First-principles data

At the DFT (r2SCAN) level, Al1 Fe8 Hf2 Nb1 in R3m shows a Fermi-level DOS projected onto Hf 5d orbitals (per eV per Hf atom) of 0.40, a Fermi-level DOS projected onto Nb 4d orbitals (per eV per Nb atom) of 0.65, a Fermi-level DOS projected onto Fe 3d orbitals (per eV per Fe atom) of 0.48 and a Fermi-level DOS projected onto Al 3p orbitals (per eV per Al atom) of 0.30. According to DFT (r2SCAN), Co1 Na3 O2 in P4<sub>2</sub>/mnm has a net magnetization of 0.00 Bohr magnetons per atom. According to DFT (r2SCAN), Er1 Li1 O12 P4 in C2/c has a root-mean-square displacement of phosphorus atoms along a at 298 K of 0.071 angstrom, an rms displacement u<sub>rms</sub> of P along [010] at T = 298 K of 0.074 angstrom, a √⟨u_c²⟩ of P at 298 K of 0.077 angstrom, a root-mean-square displacement of oxygen atoms along a at 298 K of 0.097 angstrom, an rms displacement u<sub>rms</sub> of O along [010] at T = 298 K of 0.097 angstrom and a √⟨u_c²⟩ of O at 298 K of 0.098 angstrom. At the hybrid DFT (HSE06) level, Al1 As5 Ga4 in R3m shows a calculated E<sub>g</sub>^dir of 1.59 eV. Experiment gives Al0.2Ga0.8As (alloy, F-43m) a band gap of 1.76 eV (film, low temperature, -400 mV bias, photocurrent onset). According to BEEF-vdW, CdCl2-type NiCl2 in R-3m (remark: in its own antiferromagnetic order) has a net magnetization of 0.00 Bohr magnetons per atom. According to DFT (r2SCAN), Mo1 W3 in P2/m has an average Bader volume per W atom of 16.2 Å^3 and an average Bader volume per Mo atom of 14.8 Å^3. At the r²SCAN+D3(BJ) level, Cu1 Ni2 S6 in C2/m shows a mean bond length at the S site for 3-fold coordination of 2.241 angstrom. According to r²SCAN+rVV10, C<sub>14</sub>H<sub>13</sub>N<sub>3</sub>O<sub>7</sub> in P-1 has a hole mass 11° off [011] of 4.8 mₑ, a hole mass 15° off [01−1] of 10 mₑ and a hole effective mass at 10 degrees from the direction perpendicular to the bc plane of 16 mₑ. At the DFT-PBEsol level, Ge1 In1 O3 in P-31m shows a bulk elastic modulus of 108 GPa. According to DFT (r2SCAN), Co1 Fr3 H6 in Fm-3m has a conduction-band effective mass of 0.65 mₑ. At the DFT (r2SCAN) level, V<sub>Mn</sub><sup>0</sup> in tetragonal MnFeAs in P4/nmm (Mn-rich) shows an energy of formation with atoms fixed at their unrelaxed positions of 0.37 eV and a change in net magnetic moment of -4.1 Bohr magnetons. At the DFT (r2SCAN) level, amorphous Co–B–P (62 at.% Co, 14 at.% B and 24 at.% P) (remark: a learned potential made the glass) shows a mass density of 7.37 g/cc. At the DFT-PBEsol level, Eu1 Pt2 Si2 in Fmmm shows a maximum local spin moment of 6.647 Bohr magnetons. According to r²SCAN+rVV10, amorphous Al70Si25Zr5 oxide (remark: a learned potential made the glass) has an ε<sub>∞</sub> of 2.69 and a static dielectric constant (electronic + ionic) of 6.83. According to DFT (r2SCAN), the (01-12) surface of B1 Mg2 in R3m (outermost layer 2 Mg, subsurface Mg) has a vacuum work function of 3.49 eV. According to DFT (r2SCAN), Si in place of Ga or In at the interface of In0.25Ga0.75As on GaAs(001) (1.56×10¹⁴ per cm²) has an energy at the Ga site in bulk GaAs relative to the main interface site of 0.06 eV, an energy at the Ga site in the seventh atomic layer of GaAs relative to the main interface site of 0.05 eV, a site energy for Ga-site substitution in the third atomic plane of GaAs (referenced to the main interfacial site) of 0.00 eV, an energy with respect to the main interfacial site when replacing gallium in the first atomic layer of GaAs of 0.02 eV, an E<sub>rel</sub> (Ga site, In<sub>0.25</sub>Ga<sub>0.75</sub>As atomic layer 2, main interface site = 0) of 0.02 eV and an energy at the Ga site in bulk In<sub>0.25</sub>Ga<sub>0.75</sub>As relative to the main interface site of -0.03 eV. According to DFT (r2SCAN), C2 La3 N3 Rh2 in I4/mmm has an average partial charge on lanthanum by Bader partitioning of 1.70 e, an average partial charge on rhodium by Bader partitioning of -0.01 e, an average partial charge on carbon by Bader partitioning of 0.00 e and an average partial charge on nitrogen by Bader partitioning of -1.69 e. At the SevenNet-0 (machine-learned potential) level, Au1 Bi1 Na2 in Cmcm shows a lowest zone-centre optic mode frequency (negative when imaginary) of 24.08 cm^-1. At the DFT (r2SCAN) level, C1 Mg1 N2 in R-3m shows a volume per atom of 10.8 Å³ per atom. According to DFT (r2SCAN), Al1 Co2 Sc2 in Cmmm has a mean Co spin magnetic moment including the spin polarization it induces of 0.83 Bohr magnetons. According to DFT (r2SCAN), Mn2Co3Si in Cmmm has a shortest Co–Si bond length of 2.38 angstrom and a shortest Mn–Co bond length of 2.42 angstrom. At the Boltzmann equation in r²SCAN level, Al1 F6 Ga1 in R-3 (temperature: 300, grain: 20) shows a lattice thermal conductivity (κ<sub>xx</sub> + κ<sub>yy</sub> + κ<sub>zz</sub>)/3 at 300 K (r2SCAN, BTE) of 12.39 W/m-K, a κ<sub>lat</sub> along the lowest-conductivity axis (T = 300 K, BTE, r²SCAN) of 10.96 W/m-K, a ratio of largest to smallest principal lattice thermal conductivity at 300 K from the phonon Boltzmann equation at the r²SCAN level of 1.39, an average phonon linewidth-to-frequency ratio at 300 K from the Boltzmann transport equation with r2SCAN of 1.46 %, a relative coherence contribution to the lattice thermal conductivity at 300 K (BTE, r2SCAN) of 2.96 % and a mean phonon thermal conductivity κ<sub>ph</sub> at 300 K and 20 nm grain size calculated with the r2SCAN functional of 6 W/m-K. At the r²SCAN+U shifted to the HSE06 gap level, Hf1 Mn1 O6 Pt1 in P4<sub>2</sub>nm shows a calculated absorption onset energy minus bandgap of 0.39 eV, an E<sub>onset</sub> (direct absorption, α = 10/μm) of 3.09 eV, an α at 589 nm (direct transitions only) of 0.00 per μm and an ideal PCE at 0.5 μm absorber thickness (direct transitions only) of 10.3 %. At the DFT-PBEsol level, Cu1 Mg1 Sc1 Sn1 in F-43m shows a lowest zone-centre optic mode frequency (negative when imaginary) of 82.71 cm^-1, a λ of 0.344 and a 300 K electron mean free path of 7.793 nm. According to hybrid DFT (HSE06), the (001) surface of Ge2 Na2 O7 Zr1 in P-1 (outermost layer NaO, subsurface GeO<sub>2</sub>, from the bulk band edges) has an E<sub>vac</sub> − E<sub>VBM</sub> of 7.94 eV. At the DFT (r2SCAN) level, Fe1 Te2 Ti6 in P-62m shows an average Bader volume per Ti atom of 12.9 Å^3, an average Bader volume per Fe atom of 22.1 Å^3 and an average Bader volume per Te atom of 28.7 Å^3. According to DFT (r2SCAN), Bi2 Ca1 O6 in P-31m has a pressure coefficient of the highest-frequency mode of 6.1 cm-1/GPa, a mode Grüneisen parameter γ of the highest optical phonon of 0.86, a lowest Grüneisen parameter among modes from 50 cm-1 upward of -1.6 and a bulk modulus of 81 GPa. According to DFT (r2SCAN), the (210) surface of Al1 Cu1 N4 Si2 in Pc (remark: may be polar) has a surface energy of 2.29 J/m^2. According to r²SCAN+rVV10, the (001) surface of Ba4 Fe3 Se10 in P2<sub>1</sub>/c (outermost layer Se, subsurface Ba, from the bulk band edges) has an E<sub>vac</sub> − E<sub>CBM</sub> of 3.06 eV. According to DFT (r2SCAN), Co1 Fe4 in Fmmm has an elastic stiffness C44 of 56.3 GPa, an elastic stiffness C55 of 133 GPa and an elastic stiffness C66 of 112 GPa. According to r²SCAN and HSE06, Ba1 Cu1 O6 Se2 in Pmn2<sub>1</sub> has an elastic stiffness C11 of 76.9 GPa, an elastic stiffness C12 of 33.2 GPa, an elastic stiffness C13 of 33.3 GPa, an elastic stiffness C22 of 51.4 GPa, an elastic stiffness C23 of 29.5 GPa and an elastic stiffness C33 of 92.9 GPa. According to DFT (r2SCAN), Si→P substitution at the TiN(111)/Si(111) junction interface (0.65×10¹⁴ per cm²) (remark: an idealized interface; this method failed its lab check) has a Δφ<sub>Bn</sub>, doped minus clean interface of -0.02 eV.